First-principles data

Q: What does r2SCAN+rVV10 give for Cd1 Li1 Se3 Tl1 [Cm]?
A: The thallium 6s occupation number per atom is 1.2, the occupied Tl 6s band centre relative to the VBM is -6.12 eV, the thallium 6p occupation number per atom is 1.5, the cadmium 4d occupation number per atom is 10, the occupied Cd 4d band centre relative to the VBM is -7.71 eV and the selenium 4p occupation number per atom is 4.8.

Task: estimate the r2SCAN+rVV10 result for Ge1 Rb3 Se3 [C2/m].
Answer: rubidium 4p occupation number per atom 6.0, occupied Rb 4p band centre relative to the VBM -10.65 eV, germanium 4s occupation number per atom 1.3, occupied Ge 4s band centre relative to the VBM -8.67 eV, germanium 4p occupation number per atom 2.4 and selenium 4p occupation number per atom 4.9

Task: estimate the r2SCAN+rVV10 result for Co1 La3 Te1 [P6₃/m].
Answer: tellurium 5s occupation number per atom 1.6, centroid of the occupied Te 5s PDOS (E_F = 0) -12.27 eV, tellurium 5p occupation number per atom 4.2 and centroid of the occupied Te 5p PDOS (E_F = 0) -4.20 eV

Q: What does DFT (r2SCAN) give for Ta2Ni3Si [R-3m]?
A: The tantalum 5d occupation number per atom is 4.1, the centroid of the occupied Ta 5d PDOS (E_F = 0) is -2.55 eV, the nickel 3d occupation number per atom is 8.7, the centroid of the occupied Ni 3d PDOS (E_F = 0) is -2.59 eV, the silicon 3p occupation number per atom is 3.1 and the centroid of the occupied Si 3p PDOS (E_F = 0) is -4.65 eV.